DFT results

According to r2SCAN, Mn2Pd2Au3 (space group C2/m) has a sizes of spin moments (with spin-orbit coupling, Mn) of 4.21 μB.

At the r2SCAN+U level, Sr2PdPuO6 (space group R-3) shows a sizes of spin moments (with spin-orbit coupling, Pu) of 3.24 μB and a net spin moment (with spin-orbit coupling) of 3.83 μB per formula unit.

According to r2SCAN+U, NiWO4 (space group C2/m) has a sizes of spin moments (with spin-orbit coupling, Ni) of 1.70 μB and a net spin moment (with spin-orbit coupling) of 2.00 μB per formula unit.

According to r2SCAN+U+rVV10, Ni(UO2)2(AsO4)2·12H2O (space group P-1) has a sizes of spin moments (with spin-orbit coupling, Ni) of 1.74 μB and a net spin moment (with spin-orbit coupling) of 2.00 μB per formula unit.

At the r2SCAN+rVV10 level, PuSbOSe2 (space group P4/nmm) shows a sizes of spin moments (with spin-orbit coupling, Pu) of 4.06 μB and a net spin moment (with spin-orbit coupling) of 4.62 μB per formula unit.

At the r2SCAN+rVV10 level, Tl3Ba2US6 (space group C2/m) shows a sizes of spin moments (with spin-orbit coupling, U) of 1.10 μB.

At the r2SCAN+U level, K2AgPuCl6 (space group P21/c) shows a sizes of spin moments (with spin-orbit coupling, Pu) of 4.55 μB and a net spin moment (with spin-orbit coupling) of 4.85 μB per formula unit.

At the r2SCAN+U level, TlMnZrF7 (space group Cmcm) shows a sizes of spin moments (with spin-orbit coupling, Mn) of 4.29 μB.

According to r2SCAN+U+rVV10, Cs3Cr2I9 (space group R-3c) has a sizes of spin moments (with spin-orbit coupling, Cr) of 3.18 μB.

According to r2SCAN+rVV10, Cs3CuHg2Cl9 (space group P-3m1) has a sizes of spin moments (with spin-orbit coupling, Cu) of 0.48 μB.

According to r2SCAN, Ni14PtAl (space group Amm2) has a sizes of spin moments (with spin-orbit coupling, Pt) of 0.20 μB and a net spin moment (with spin-orbit coupling) of 9.43 μB per formula unit.

At the r2SCAN level, V2IrAl (space group F-43m) shows a sizes of spin moments (with spin-orbit coupling, Ir) of 0.22 μB and a net spin moment (with spin-orbit coupling) of 1.97 μB per formula unit.